Calculated properties

formula  symmetry  functional  result
tetragonal V₂GdPbO₅  P4/mmm, No. 123  CHGNet 0.3.0 (machine-learned potential)  cell volume (Z = 1) 122.3 Å³
cubic ZnNiCoTi  F4̄3m, No. 216  GAM  cell volume 201.4 Å³; number of formula units Z 4
tetragonal Cs₅HF₄  I4/m, No. 87  GGA-PBEsol  cell volume (20 atoms) 540.1 Å³
monoclinic Nb₂TiTe₆  C2/m, No. 12  r2SCAN+D4  cell volume (18 atoms) 498.2 Å³
orthorhombic scandium orthoniobate  Cmc2₁, No. 36  r²SCAN  cell volume (Z = 4) 304.6 Å³
cubic Mo₂AlBa₄LiO₁₂  Fd3̄m, No. 227  r²SCAN  cell volume (320 atoms) 4134 Å³
trigonal SnMg₃I₆Cl₂  P3̄m1, No. 164  r2SCAN+rVV10  cell volume 401.6 Å³; number of formula units Z 1
orthorhombic IrRuLaAsP  Imm2, No. 44  GGA-PBEsol  cell volume 181.0 Å³; number of atoms in the cell 10; volume per atom 18.10 Å³
Ga3AlP2Sb2  P3m1  OFR2  cell volume 192.9 Å³; number of formula units Z 1
SrHfO3  Pnma  GGA-PBEsol  cell volume (Z = 4) 268.3 Å³; volume per atom 13.42 Å³
hexagonal Ga₂Al₃Na₃N₆  P6̄, No. 174  SevenNet-l3i5 (machine-learned potential)  cell volume (14 atoms) 174.6 Å³
AgSn2(PO4)3  R-3  r²SCAN  cell volume (hexagonal axes) 1426 Å³; number of formula units Z 6; volume per atom 13.20 Å³
CdHgSeTe  Pmm2  Stillinger-Weber (force field)  cell volume 123.1 Å³; number of formula units Z 1
rhombohedral Cd₂BO₃F  R3̄c, No. 167  r²SCAN  cell volume (hexagonal axes) 867.1 Å³; number of formula units Z 6; volume per atom 20.65 Å³
monoclinic Zn₃Mg₃S₅Se  Cm, No. 8  PET-OMat-S (machine-learned potential)  cell volume (24 atoms) 533.2 Å³
trigonal germanium disulphide  P3₂21, No. 154  MACE-MPA-0 (machine-learned potential)  cell volume (9 atoms) 217.6 Å³